Computed values

Ag3NbS4 (space group P-43m), Cl on S's site, in the growth that favours it most by r2SCAN+rVV10 with HSE06 band edges => energy of defect formation with the Fermi level at the gap centre 1.70 eV